{"compound": "HgMg2SeSTe", "space_group": "Cm", "method": "DFT-PBEsol", "cell volume [Å³]": 997.2, "number of formula units Z": 6}